r2SCAN+rVV10 predicts that C₁₄H₉CuN₆S (P-1) has a conduction-band effective mass 17° off the ac-plane normal of 1.7 m_0 and an electron mass 17° off the a-axis of 2.4 m_0.

DFT (r2SCAN) gives Sc₅Sb₄S (I4/mmm) a DOS at the Fermi level of 0.26 per eV per atom.